DFT results

We ran r2SCAN meta-GGA on the Ni7Mg2 (1 1 0) surface (space group C2/m) and found that its surface formation energy is 1.88 J/m^2.